With DD-RSH-CAM, we obtain for Zr replacing La ($\mathrm{Zr_{La}}$) in La$_3$InO$_6$ [Cmc2$_1$] (8b site (0.2, 0.39, 0.04)) an E(+1/−1) - E$_{VBM}$ of 4.57 eV and an E$_{CBM}$ - E(+1/−1) of 0.86 eV. With r2SCAN meta-GGA, we obtain for Ca$_2$MnAs$_2$ [Ibam] a magnetic ordering temperature in the mean-field approximation of 905 K, a Θ$_{CW}$ of -969 K, a magnon bandwidth of 98 meV and a highest magnon speed of 45 km/s. With HSE06 hybrid DFT, we obtain for N replacing O adjacent to Sb replacing Sn ($\mathrm{N_{O}}$–$\mathrm{Sb_{Sn}}$) in rutile SnO$_2$ [P4$_2$/mnm] an E(+1/0) - E$_{VBM}$ of 1.76 eV and an E$_{CBM}$ - E(+1/0) of 1.08 eV. Calculations on Sc4AsS3 [I4/mmm] with r2SCAN+rVV10 yield an E$_{form}$ of -2.1 eV atom⁻¹.